First-principles data

rev-vdW-DF2 run on VCl3 in R-3 finished: cell volume V (hexagonal axes, 24 atoms) = 524.1 Å³